## CoPt12Sn3 [P4/mmm]
DFT (r2SCAN) results
Co-3d N(EF) per eV per Co atom: 0.46
Pt-5d N(EF) per eV per Pt atom: 0.54
Sn-5s N(EF) per eV per Sn atom: 0.023
Sn-5p N(EF) per eV per Sn atom: 0.068

## YIrGaAl4 [P4/mmm]
DFT (r2SCAN) results
Y-4d N(EF) per eV per Y atom: 0.37
Ir-5d N(EF) per eV per Ir atom: 0.21
Ga-4s N(EF) per eV per Ga atom: 0.008
Ga-4p N(EF) per eV per Ga atom: 0.18
Al-3p N(EF) per eV per Al atom: 0.15

## YRhPd2Ga4 [R-3m]
DFT (r2SCAN) results
Y-4d N(EF) per eV per Y atom: 0.49
Rh-4d N(EF) per eV per Rh atom: 0.56
Pd-4d N(EF) per eV per Pd atom: 0.23
Ga-4s N(EF) per eV per Ga atom: 0.047
Ga-4p N(EF) per eV per Ga atom: 0.26

## SrAu4Ga2Al [R-3m]
DFT (r2SCAN) results
Sr-4d N(EF) per eV per Sr atom: 0.38
Au-5d N(EF) per eV per Au atom: 0.073
Ga-4s N(EF) per eV per Ga atom: 0.092
Ga-4p N(EF) per eV per Ga atom: 0.30
Al-3p N(EF) per eV per Al atom: 0.29

## Na2GaAs2 [C2/m]
DFT (r2SCAN) results
Ga-4s N(EF) per eV per Ga atom: 0.097
Ga-4p N(EF) per eV per Ga atom: 0.093
As-4s N(EF) per eV per As atom: 0.017
As-4p N(EF) per eV per As atom: 0.27

## NbSi [Pnma]
DFT (r2SCAN) results
Nb-4d N(EF) per eV per Nb atom: 0.88
Si-3p N(EF) per eV per Si atom: 0.12

## Ca3Pd2Zn2As4 [P-3m1]
DFT (r2SCAN) results
Ca-3d N(EF) per eV per Ca atom: 0.20
Pd-4d N(EF) per eV per Pd atom: 0.59
Zn-3d N(EF) per eV per Zn atom: 0.003
As-4s N(EF) per eV per As atom: 0.010
As-4p N(EF) per eV per As atom: 0.48

## LaAg2F6 [C2/m]
DFT (r2SCAN) results
Ag-4d N(EF) per eV per Ag atom: 0.71
La-5d N(EF) per eV per La atom: 0.018
La-4f N(EF) per eV per La atom: 0.005
F-2p N(EF) per eV per F atom: 0.11

## CaCrNiP2 [I-4m2]
DFT (r2SCAN) results
Ca-3d N(EF) per eV per Ca atom: 0.16
Cr-3d N(EF) per eV per Cr atom: 0.40
Ni-3d N(EF) per eV per Ni atom: 0.23
P-3p N(EF) per eV per P atom: 0.16

## Zr5S8 [C2/m]
DFT (r2SCAN) results
Zr-4d N(EF) per eV per Zr atom: 0.73
S-3p N(EF) per eV per S atom: 0.082

## CaIrIn [Pnma]
DFT (r2SCAN) results
Ca-3d N(EF) per eV per Ca atom: 0.22
Ir-5d N(EF) per eV per Ir atom: 0.46
In-5s N(EF) per eV per In atom: 0.063
In-5p N(EF) per eV per In atom: 0.44

## La2Pt3AuAl4 [P-4m2]
DFT (r2SCAN) results
La-5d N(EF) per eV per La atom: 1.03
La-4f N(EF) per eV per La atom: 0.10
Pt-5d N(EF) per eV per Pt atom: 0.28
Au-5d N(EF) per eV per Au atom: 0.12
Al-3p N(EF) per eV per Al atom: 0.64

## Pd2Pt8Sb [C2/m]
DFT (r2SCAN) results
Pd-4d N(EF) per eV per Pd atom: 1.12
Pt-5d N(EF) per eV per Pt atom: 1.24
Sb-5s N(EF) per eV per Sb atom: 0.10
Sb-5p N(EF) per eV per Sb atom: 0.18

## La2IrZnIn [P21/m]
DFT (r2SCAN) results
La-5d N(EF) per eV per La atom: 0.62
La-4f N(EF) per eV per La atom: 0.079
Ir-5d N(EF) per eV per Ir atom: 0.31
Zn-3d N(EF) per eV per Zn atom: 0.012
In-5s N(EF) per eV per In atom: 0.018
In-5p N(EF) per eV per In atom: 0.70

## Ti2Se3 [R-3c]
DFT (r2SCAN) results
Ti-3d N(EF) per eV per Ti atom: 0.47
Se-4p N(EF) per eV per Se atom: 0.021

## Sr2PdAl6 [P-3m1]
DFT (r2SCAN) results
Sr-4d N(EF) per eV per Sr atom: 0.48
Pd-4d N(EF) per eV per Pd atom: 0.28
Al-3p N(EF) per eV per Al atom: 0.31

## CaAu5Zn [I-4m2]
DFT (r2SCAN) results
Ca-3d N(EF) per eV per Ca atom: 0.33
Au-5d N(EF) per eV per Au atom: 0.079
Zn-3d N(EF) per eV per Zn atom: 0.006

## Na3Ag2IrO6 [C2/m]
DFT (r2SCAN) results
Ag-4d N(EF) per eV per Ag atom: 0.50
Ir-5d N(EF) per eV per Ir atom: 0.40
O-2p N(EF) per eV per O atom: 0.28

## YRh6Ge3Si [P-6m2]
DFT (r2SCAN) results
Y-4d N(EF) per eV per Y atom: 0.32
Rh-4d N(EF) per eV per Rh atom: 0.43
Ge-4s N(EF) per eV per Ge atom: 0.035
Ge-4p N(EF) per eV per Ge atom: 0.14
Si-3p N(EF) per eV per Si atom: 0.13

## Mg3AuZn2 [P4/mmm]
DFT (r2SCAN) results
Au-5d N(EF) per eV per Au atom: 0.043
Zn-3d N(EF) per eV per Zn atom: 0.004

## AgSnSe2 [R-3m]
DFT (r2SCAN) results
Ag-4d N(EF) per eV per Ag atom: 0.062
Sn-5s N(EF) per eV per Sn atom: 0.24
Sn-5p N(EF) per eV per Sn atom: 0.062
Se-4p N(EF) per eV per Se atom: 0.26

## CrAm2O4 [I4/mmm]
r²SCAN+U results
Cr-3d N(EF) per eV per Cr atom: 0.005
Am-6d N(EF) per eV per Am atom: 0.005
Am-5f N(EF) per eV per Am atom: 0.43
O-2p N(EF) per eV per O atom: 0.021

## La2GaAl [P21/m]
DFT (r2SCAN) results
La-5d N(EF) per eV per La atom: 0.80
La-4f N(EF) per eV per La atom: 0.058
Ga-4s N(EF) per eV per Ga atom: 0.014
Ga-4p N(EF) per eV per Ga atom: 0.39
Al-3p N(EF) per eV per Al atom: 0.38

## BaCa2RuO5 [Immm]
DFT (r2SCAN) results
Ba-5d N(EF) per eV per Ba atom: 0.021
Ca-3d N(EF) per eV per Ca atom: 0.014
Ru-4d N(EF) per eV per Ru atom: 0.57
O-2p N(EF) per eV per O atom: 0.048

## Ca2Au4AlSi3 [P-4m2]
DFT (r2SCAN) results
Ca-3d N(EF) per eV per Ca atom: 0.32
Au-5d N(EF) per eV per Au atom: 0.11
Al-3p N(EF) per eV per Al atom: 0.35
Si-3p N(EF) per eV per Si atom: 0.45

## Ba3Sr2InAl5 [P-6m2]
DFT (r2SCAN) results
Ba-5d N(EF) per eV per Ba atom: 0.44
Sr-4d N(EF) per eV per Sr atom: 0.43
In-5s N(EF) per eV per In atom: 0.007
In-5p N(EF) per eV per In atom: 1.37
Al-3p N(EF) per eV per Al atom: 0.32

## Ba2AgIn3Ga4 [P-4m2]
DFT (r2SCAN) results
Ba-5d N(EF) per eV per Ba atom: 0.36
Ag-4d N(EF) per eV per Ag atom: 0.067
In-5s N(EF) per eV per In atom: 0.018
In-5p N(EF) per eV per In atom: 0.21
Ga-4s N(EF) per eV per Ga atom: 0.054
Ga-4p N(EF) per eV per Ga atom: 0.36

## HfZr2Ru3 [P4/mmm]
DFT (r2SCAN) results
Hf-5d N(EF) per eV per Hf atom: 0.16
Zr-4d N(EF) per eV per Zr atom: 0.24
Ru-4d N(EF) per eV per Ru atom: 0.15

## Sr2Cu4Sb3As [P-4m2]
DFT (r2SCAN) results
Sr-4d N(EF) per eV per Sr atom: 0.18
Cu-3d N(EF) per eV per Cu atom: 0.15
Sb-5s N(EF) per eV per Sb atom: 0.023
Sb-5p N(EF) per eV per Sb atom: 0.47
As-4s N(EF) per eV per As atom: 0.046
As-4p N(EF) per eV per As atom: 0.43

## HfMn4P2 [P42/mnm]
DFT (r2SCAN) results
Hf-5d N(EF) per eV per Hf atom: 0.46
Mn-3d N(EF) per eV per Mn atom: 1.01
P-3p N(EF) per eV per P atom: 0.098

## Ba2ZnIn3Al4 [P-4m2]
DFT (r2SCAN) results
Ba-5d N(EF) per eV per Ba atom: 0.26
Zn-3d N(EF) per eV per Zn atom: 0.008
In-5s N(EF) per eV per In atom: 0.027
In-5p N(EF) per eV per In atom: 0.20
Al-3p N(EF) per eV per Al atom: 0.25

## TiCuBi [Pmma]
r²SCAN+rVV10 results
Ti-3d N(EF) per eV per Ti atom: 0.97
Cu-3d N(EF) per eV per Cu atom: 0.13
Bi-6s N(EF) per eV per Bi atom: 0.027
Bi-6p N(EF) per eV per Bi atom: 0.31